Computed values

Formula; Symmetry; Theory; Absorption of a small sphere in water (400 to 700 nm) [μm²/μm³]; Absorption of a small sphere in water (700 to 1350 nm) [μm²/μm³]
Zr3Ag2Zn; P4/mmm; r²SCAN; 20; 5.2